{"formula": "monoclinic silver fluorophosphate", "sg": "C2/c", "xc": "HSE06 hybrid DFT", "high-frequency dielectric constant": 3.10, "real part of the refractive index": 1.76, "optical birefringence": 0.055, "R (below Eg)": 0.076, "electronic part of the polarisability (αel) [Å³ per formula unit]": 9.23}
{"formula": "rhombohedral Rb2Ni3PdF12", "sg": "R-3m", "xc": "HSE06 hybrid DFT", "max. abs. magnetic moment per Ni atom (within atomic spheres) [μB]": 1.74}